Computed values

compound; symmetry; system; method; remark; result
Nb3Te(110)/Ca2Ta2O7(110) interface; -; -; r²SCAN+rVV10 with HSE06 band edges; this method failed a lab check: a barrier's change between two metals on one substrate; "electron barrier 1.15 eV; hole barrier 2.56 eV"
TaTiO4; No. 35; -; r²SCAN+U; -; Curie Weiss temperature 32 K
PrKF4(001); No. 62; top layer K, then F, from the bulk band edges; hybrid DFT (HSE06); 4f levels left out; surface ionization energy 8.22 eV
InMgDy; No. 189; -; hybrid DFT (HSE06); -; "undoped Seebeck coefficient (300 K) -11 μV/K; undoped Seebeck coefficient (600 K) -21 μV/K; undoped Seebeck coefficient (900 K) -26 μV/K"
V3RhO9; No. 15; n-type carriers; HSE06 with spin–orbit coupling; -; "Seebeck coefficient at 300 K (doping 1e+18 per cm³) -524 μV/K; Seebeck coefficient at 300 K (doping 1e+19 per cm³) -329 μV/K; Seebeck coefficient at 300 K (doping 1e+20 per cm³) -155 μV/K; Seebeck coefficient at 300 K (doping 1e+21 per cm³) -71 μV/K"
In2AuLiTe4; No. 121; -; r²SCAN+rVV10; -; "electron density of states mass 0.10 m_e; effective density of conduction states at 300 K 8.4e+17 per cm³; distance to the next conduction band 1.46 eV; hole mass 0.52 m_e; hole density of states mass 1.2 m_e; effective density of valence states at 300 K 3.3e+19 per cm³"
InAuAg2Br6; No. 146; -; r²SCAN with spin–orbit coupling; -; "valence spin splitting 0.00 meV; conduction spin splitting 0.00 meV"
La2AsSb(11-20); No. 194; 11.0 Å slab; hybrid DFT (HSE06); doubtful: it includes the strain energy of another functional's geometry; surface energy 0.95 J/m2
C18H8S4; No. 14; -; DSH; -; calculated band gap 3.54 eV
MnAg3S4; No. 121; -; DFT (r2SCAN); without LO-TO splitting; highest zone-center phonon 387 cm-1
BiScPbSrO6; No. 146; -; DFT (PBEsol); -; calculated band gap 1.43 eV
InSc4N5; No. 71; -; DFT (r2SCAN); -; calculated band gap 1.00 eV
Cu2LuLaO2S2; No. 99; -; SevenNet-0 (machine-learned potential); without LO-TO splitting; highest zone-center phonon 503 cm-1
SnLa6Sb2Te3; No. 12; -; r²SCAN+rVV10; -; "nearest neighbours (La–Sn) 3.19 Å; nearest neighbours (La–Sb) 3.22 Å; nearest neighbours (La–Te) 3.29 Å"
Ba2PbF6; Immm; +0.8% biaxial strain in the (010) plane; HSE06+BSE; -; "binding energy of the lowest direct exciton 1.468 eV; energy of the lowest bright exciton 5.169 eV; refractive index at 589 nm with excitons 1.718"
wurtzite aluminum nitride; -; Ga–Zr complex (Ga(Al)–Zr(Al)); hybrid DFT (HSE06); shallow levels aren't counted; "highest stable charge 1 e; lowest stable charge -1 e"
Co3Rh; P63/mmc; -; DFT (r2SCAN); -; "unscreened plasma energy of free electrons 5.59 eV; least unscreened plasma energy over polarisations 5.38 eV; lowest plasmon 8.96 eV; plasmonic quality −ε1/ε2 at 633 nm 0.20; sunlight absorbed by an opaque piece 32 %; daylight through a 10 nm film 11 %"
BeAg2GeS4; No. 82; antisite S on the Ge sublattice; r²SCAN with HSE06 band edges; -; "unpaired electrons (charge +2) 0.00; unpaired electrons (charge +1) 1; unpaired electrons (charge 0) 0.00; unpaired electrons (charge -1) 1; unpaired electrons (charge -2) 0.00"
In8As7P(100); No. 216; top layer a half-occupied layer of In, then 4 As, from the bulk band edges; hybrid DFT (HSE06); -; surface ionization energy 4.87 eV
In2CoTeO8; No. 65; at a temperature of 600 K; r²SCAN+U; -; "frequency below which heat is carried (50%) 89 cm-1; frequency below which heat is carried (90%) 269 cm-1"
Rb2Ag2SeTe; P-6m2; -3% biaxial strain in the (10-10) plane; hybrid DFT (HSE06); -; calculated band gap 0.62 eV
BaAg2GeF8; P2/m; -; DFT (r2SCAN); -; "energy above hull 87 meV/atom; cohesive energy 4.10 eV/atom; density 5.22 g/cm³"
zirconium thallium carbide MAX phase; -; holes in the valence band; HSE06 with spin–orbit coupling; -; "Seebeck coefficient at 900 K (doping 1e+18 per cm³) 13 μV/K; Seebeck coefficient at 900 K (doping 1e+19 per cm³) 13 μV/K; Seebeck coefficient at 900 K (doping 1e+20 per cm³) 13 μV/K; Seebeck coefficient at 900 K (doping 1e+21 per cm³) 11 μV/K"
RhTl2F8; No. 12; -; DFT (r2SCAN); -; volume 13.8 Å³/atom